Simulation summary

Compound & Space group & Case & Method & Remark & Result \\
\hline
cubic GaAs (110) on top of cubic GaP (110) & - & - & r2SCAN+rVV10 & this method missed its lab check & conduction band step from the substrate to the film -0.33 eV \\
NaY₂US₆ & R3 & - & r2SCAN+rVV10 & - & E_above_hull 64 meV/atom; cohesive energy of the solid 5.39 eV per atom; ρ 4.17 g/cm3; formation energy with SOC -1.969 eV per atom \\
Ti$_{3}$CoIr$_{2}$Al$_{6}$ & Cmmm & pressure: 10 GPa & r²SCAN & - & lattice parameter a 4.010 Å; b-axis lattice constant 12.02 Å; lattice constant c 6.811 Å; ρ 7.572 g/cm3; average distance from each atom to its closest neighbor 2.544 Å; shortest Ir–neighbor distance in the first coordination shell 2.481 Å \\
Pb$_{3}$Te$_{2}$I$_{2}$ & C2/m & - & r2SCAN+rVV10 shifted to the HSE06 gap & - & theoretical excess of the optical onset over the energy gap 0.15 eV; energy at which direct absorption first reaches 10 per micrometre 2.14 eV \\
CrAg & P4/nmm & - & r²SCAN & - & ρ 8.20 g/cm3; energy relative to competing phases 242 meV/atom; cohesive energy of the solid 2.94 eV per atom; density of states at the Fermi energy 0.43 per eV per atom \\
La$_{5}$CuAg$_{4}$ & P4/mmm & - & r²SCAN & - & E$_{form}$ -0.23 eV per atom \\
CsFeInF$_{6}$ & C2 & - & r2SCAN+U & - & density-of-states mass of conduction electrons 0.40 m_e; effective density of states at the conduction band edge at 300 K 6.4e+18 cm^-3; energy offset of the next same-spin conduction band 3.18 eV; spin splitting between the conduction band edges 0.12 eV; hole density-of-states effective mass 24 m_e; effective density of states in the valence band at 300 K 2.9e+21 cm^-3 \\
(2-10)-oriented Pt$_{2}$Au$_{13}$ surface & P-1 & - & r²SCAN & - & electron work function 5.29 eV \\
Sr$_{2}$Ge$_{2}$Se$_{5}$ & P2$_{1}$/c & Ge vacancy, Wyckoff position 4e (0.49, 0.02, 0.69), at the chemical potential limit most favorable to the defect & r2SCAN+rVV10 with HSE06 band edges & further charges may be stable & energy of formation for net charge +2 with the electron chemical potential at the VBM -0.08 eV; energy of formation for net charge +1 with the electron chemical potential at the VBM 1.08 eV; energy of formation for net charge 0 with the electron chemical potential at the VBM 1.66 eV; energy of formation for net charge -1 with the electron chemical potential at the VBM 3.07 eV; energy of formation for net charge -2 with the electron chemical potential at the VBM 4.58 eV \\
Pt$_{x}$Hf$_{1-x}$Se$_{2}$ (x = 0.952) & P-3m1 & configurationally random alloy & HSE06 & - & theoretical energy gap 0.31 eV \\
K5BiO5 & C2 & - & HSE06 & - & theoretical energy gap 2.48 eV \\
1T-HfS$_{2}$ & P-3m1 & P substitutional on S, in the growth environment that most promotes this defect & r2SCAN+rVV10 with HSE06 band edges & - & formation energy for E$_{F}$ in the middle of the band gap 1.56 eV \\
In2SnTe & I-42d & electrons & HSE06+SOC & - & S at carrier concentration 1e+18 cm⁻³ and T = 300 K -81 μV/K; S at carrier concentration 1e+19 cm⁻³ and T = 300 K -31 μV/K \\
Y4U2O11 & C2 & - & r2SCAN+U & - & magnitude of the U spin magnetic moment with spin-orbit coupling 0.82 μB; total spin mag. moment incl. SO coupling 1.84 μB per formula unit \\
Sr$_{3}$GaSb$_{3}$ & P2$_{1}$/c & - & r2SCAN+rVV10 & - & hole effective mass at 14° from the c axis 0.25 m_e; valence-band hole effective mass at an angle of 14° to the reciprocal axis a* 0.62 m_e; hole mass along the b-axis 0.63 m_e \\
Hf$_{6}$AlAs$_{2}$ & P-62m & - & r²SCAN & - & theoretical energy gap 0.00 eV \\
C$_{12}$H$_{16}$O$_{4}$ & P-1 & - & r2SCAN+rVV10 & - & density-of-states mass of conduction electrons 3.3 m_e; effective density of states at the conduction band edge at 300 K 1.5e+20 cm^-3; CB1–CB2 separation 0.34 eV; hole effective mass 12 m_e; hole density-of-states effective mass 12 m_e; effective density of states in the valence band at 300 K 9.8e+20 cm^-3 \\
ScPt$_{8}$ & I4/mmm & - & r²SCAN & - & worst-axis resistivity scaling figure of merit ρ$_{0}$ × λ 7.49 ×10⁻¹⁶ Ω m² \\
V$_{4}$SnC$_{2}$S & P-6m2 & - & r²SCAN & - & AFM–PM transition temperature T$_{N}$ 130 K; magnetic ordering temperature in the mean-field approximation 219 K; bandwidth of the spin-wave dispersion 341 meV; slowest magnon speed 27 km/s \\
Sr$_{6}$La$_{3}$Cu$_{3}$Ti$_{3}$O$_{20}$ & Cm & - & r²SCAN & - & electron effective mass along [010] 1.9 m_e; electron effective mass along the c axis 18 m_e; m$_{e}$* (⊥ bc) 46 m_e \\
Zr$_{6}$GaBi$_{2}$ & P-62m & - & r²SCAN & - & phonon cutoff energy 36 meV \\
BaCoV2O8 & P-3 & - & r2SCAN+U & - & density-of-states mass of conduction electrons 13 m_e; effective density of states at the conduction band edge at 300 K 1.1e+21 cm^-3; energy offset of the next same-spin conduction band 0.85 eV; spin splitting between the conduction band edges 0.34 eV; hole effective mass 5.7 m_e; hole density-of-states effective mass 7.6 m_e \\
amorphous In$_{0.08}$Se$_{0.61}$S$_{0.31}$ & - & - & r2SCAN+rVV10 & a learned potential made the glass; this method failed its lab check; its conductivities tend to be low & Allen–Feldman thermal conductivity κ$_{AF}$ at T = 600 K 0.132 W/mK \\
NbIr3In2 & P4/mmm & - & r²SCAN & - & ε″ (interband, 0.5 eV) 30; ε″ (interband, 0.75 eV) 23; ε″ (interband, 1 eV) 26; ε″ (interband, 1.25 eV) 30; ε″ (interband, 1.5 eV) 25; ε″ (interband, 2 eV) 18 \\
Ga$_{2}$AlSb$_{3}$ & I-4m2 & Sb self-interstitial & r2SCAN+rVV10 with HSE06 band edges & - & ZPL position for hole capture by a center of charge -1 0.77 eV; E$_{rel}$ (h⁺ capture at q = -1) 0.11 eV; average phonon energy ⟨ħω⟩ for hole trapping at a defect of charge -1 26 meV; lower limit of the Huang-Rhys parameter for hole capture at q = -1 4.1; crossing-point barrier for nonradiative multiphonon hole capture by the center in charge state -1 1.02 eV; E$_{em}$ (radiative h⁺ capture, initial charge -1) 0.66 eV \\
PrCuSn & P6$_{3}$/mmc & - & r2SCAN+SOC & The undoped crystal's own electrons and holes change the coefficient by 10 μV/K or more up to 10²¹ per cm³ at 300 K, up to 10²¹ at 600 K and up to 10²¹ at 900 K, and the second set's often at heavier doping and lower temperature too. Those values, of which some even have their sign reversed, hang on the overlap, and on giving electrons and holes the same relaxation time. r2SCAN can close a real gap. In the DFT code and without spin-orbit coupling, HSE06 gives these bands no gap & intrinsic conductivity per unit relaxation time (σ/τ) at T = 300 K 130 ×10¹⁸ per Ω m s; intrinsic conductivity per unit relaxation time (σ/τ) at T = 600 K 130 ×10¹⁸ per Ω m s; intrinsic conductivity per unit relaxation time (σ/τ) at T = 900 K 130 ×10¹⁸ per Ω m s \\
SrSe2O5 & P-1 & electrons & r2SCAN+SOC & - & S at carrier concentration 1e+18 cm⁻³ and T = 300 K -659 μV/K; S at carrier concentration 1e+19 cm⁻³ and T = 300 K -461 μV/K; S at carrier concentration 1e+20 cm⁻³ and T = 300 K -264 μV/K; S at carrier concentration 1e+21 cm⁻³ and T = 300 K -80 μV/K \\
Zn$_{9}$B$_{2}$N$_{8}$ & P2$_{1}$3 & - & an optimally tuned hybrid (PBE-based) & - & tuned percentage of short-range HF exchange 18.8 %; Wannier spread Ω of the orbital used for tuning 1.60 Å² \\
AgGa$_{2}$Se$_{4}$ & P-42m & - & r2SCAN+rVV10 & - & electric field gradient (EFG) V$_{zz}$ at selenium nuclei 9.55 ×10²¹ V/m²; asymmetry parameter η of the Se EFG tensor 0.83 \\
ScRhSi2 & Pnma & holes & r2SCAN+SOC & The undoped crystal's own electrons and holes change the coefficient by 10 μV/K or more up to 10²¹ per cm³ at 300 K, up to 10²¹ at 600 K and up to 10²¹ at 900 K, and the second set's often at heavier doping and lower temperature too. Those values hang on the overlap, and on giving electrons and holes the same relaxation time. HSE06 gives these bands no gap & maximum PF/τ at 300 K 0.043 ×10¹⁰ W/(m K² s); maximum PF/τ at 600 K 0.49 ×10¹⁰ W/(m K² s); maximum PF/τ at 900 K 1.2 ×10¹⁰ W/(m K² s) \\
2H-WSe$_{2}$ & - & +6.75% shear deformation between [1-100] and [11-20] & GFN1-xTB (tight binding) & - & lowest optical phonon frequency at Γ (imaginary shown as negative) 21.52 cm-1 \\
MgZr$_{3}$Pd$_{4}$ & I4/mmm & - & r²SCAN & - & electric field gradient (EFG) V$_{zz}$ at magnesium nuclei 0.31 ×10²¹ V/m²; asymmetry parameter η of the Mg EFG tensor 0.00; abs(C$_{Q}$) for Mg 1.51 MHz; highest zero-field quadrupole resonance frequency of the Mg nuclei 0.454 MHz; electric field gradient (EFG) V$_{zz}$ at palladium nuclei 1.15 ×10²¹ V/m²; asymmetry parameter η of the Pd EFG tensor 0.80 \\